Task: estimate the PBEsol+DMFT result for Rh (-2% (110) biaxial strain).
Answer: largest lasting moment of a d shell in the paramagnet 0.114 μB, largest instantaneous moment of a d shell 1.320 μB and mass enhancement of the quasiparticles 1.220

Task: estimate the PBEsol+DMFT result for hexagonal AsFeTi [No. 189].
Answer: largest lasting moment of a d shell in the paramagnet 1.528 μB, largest instantaneous moment of a d shell 2.188 μB and mass enhancement of the quasiparticles 3.374

Q: What does PBEsol+DMFT give for tetragonal Co2Si3W [No. 115]?
A: The largest lasting moment of a d shell in the paramagnet is 0.000 μB and the largest instantaneous moment of a d shell is 1.347 μB.

Task: estimate the PBEsol+DMFT result for RuPt3Al4 [P4/mmm].
Answer: largest lasting moment of a d shell in the paramagnet 0.049 μB, largest instantaneous moment of a d shell 1.357 μB and mass enhancement of the quasiparticles 1.035

Task: estimate the PBEsol+DMFT result for triclinic C12H14MnN4O14 [No. 2] (pressurized to 0.5 GPa).
Answer: largest lasting moment of a d shell in the paramagnet 4.741 μB and largest instantaneous moment of a d shell 4.768 μB

Task: estimate the PBEsol+DMFT result for In replacing Ga (In_Ga) in L12 Fe3Ga [No. 221] (1 out of 8).
Answer: largest lasting moment of a d shell in the paramagnet 1.820 μB and largest instantaneous moment of a d shell 2.345 μB

Task: estimate the PBEsol+DMFT result for N replacing O (N_O) (next to 2 Cu and 2 Mg) in orthorhombic Cu2MgO4 [No. 74] (6.25% N substitution).
Answer: largest lasting moment of a d shell in the paramagnet 0.531 μB and largest instantaneous moment of a d shell 1.004 μB

Q: What does PBEsol+DMFT give for Pd substituting for W (12-fold site) in W [Pm-3n] (1 in 32)?
A: The largest lasting moment of a d shell in the paramagnet is 0.024 μB and the largest instantaneous moment of a d shell is 0.888 μB.